DFT results

At the optB88-vdW level, LaAu (Pnma) shows a conventional cell volume (8 atoms) of 221.0 Å³.
According to HSE06, PtNiCoAl₃ (P4mm) has a cell volume (6 atoms) of 74.57 Å³ and a volume per atom of 12.43 Å³.
According to r²SCAN, ZrPd₃ (Pm3̄m) has a unit cell volume (Z = 1) of 64.00 Å³.
According to r²SCAN, Zr₂Ti₂Hf₃Si₅ (C2) has a volume of the conventional unit cell of 422.8 Å³ and a number of atoms in the cell of 24.
At the PBE level, PtPdSn₈ (C222) shows a unit cell volume (20 atoms) of 498.1 Å³.
According to PET-OMat-S (machine-learned potential), HfZrO4 (R-3m) has a conventional cell volume (hexagonal axes, 18 atoms) of 198.3 Å³ and a volume per atom of 11.02 Å³.
At the r²SCAN level, lithium hexafluoroniobate (R3̄) shows a volume of the unit cell (hexagonal axes, Z = 3) of 319.4 Å³.
According to PBEsol+U, BaLaV₂O₅ (P4/mmm) has a unit-cell volume (Z = 1) of 122.4 Å³.
According to r²SCAN, Pd₂PtAg₉ (P4/mmm) has a cell volume V (12 atoms) of 199.3 Å³.
According to r2SCAN+rVV10, Pb5Bi2Se2S6 (P-3m1) has a volume of the conventional unit cell of 402.0 Å³ and a number of atoms in the cell of 15.
According to LDA, rocksalt sodium fluoride has a unit cell volume of 92.54 Å³ and a number of formula units Z of 4.
At the r²SCAN level, YTi3N4 (P63/mmc) shows a cell volume V (Z = 2) of 168.1 Å³ and a volume per atom of 10.51 Å³.
At the r²SCAN level, Ti6O2N3 (C2/m) shows a volume of the conventional unit cell (22 atoms) of 227.0 Å³.
According to r²SCAN, La₃In₂Ga₂ (C2/m) has a unit-cell volume (Z = 2) of 404.5 Å³ and a volume per atom of 28.89 Å³.
According to r²SCAN, Ni₃SnN (Pm3̄m) has a cell volume V (Z = 1) of 57.82 Å³ and a volume per atom of 11.56 Å³.
According to r2SCAN+SOC, BaAg₂InSn (I4̄m2) has a volume of the conventional unit cell (10 atoms) of 269.3 Å³ and a volume per atom of 26.93 Å³.
According to LDA, Cd2HgS3 (P3m1) has a cell volume (6 atoms) of 144.4 Å³.
At the SCAN level, L10 AuCu shows a unit cell volume (Z = 1) of 28.29 Å³ and a volume per atom of 14.15 Å³.
At the PBEsol+D3(BJ) level, Rb₂O₆IBr (R3m) shows a cell volume (hexagonal axes) of 505.3 Å³ and a number of formula units Z of 3.
According to r2SCAN+rVV10, Rb₂BaTe₂ (P3̄m1) has a unit cell volume (5 atoms) of 229.4 Å³ and a volume per atom of 45.88 Å³.
At the SevenNet-l3i5+D3(BJ) (machine-learned potential) level, Mg₃PbO₄ (I4mm) shows a volume of the conventional unit cell (16 atoms) of 258.0 Å³ and a volume per atom of 16.13 Å³.
At the r²SCAN level, Li4SrP2 (R-3m) shows a volume of the unit cell (hexagonal axes, Z = 3) of 374.2 Å³ and a volume per atom of 17.82 Å³.
According to r²SCAN, HfZnGa (P6₃/mmc) has a unit-cell volume (Z = 2) of 99.36 Å³.
At the r²SCAN level, ThMn2P2 (I4/mmm) shows a unit cell volume (Z = 2) of 171.1 Å³ and a volume per atom of 17.11 Å³.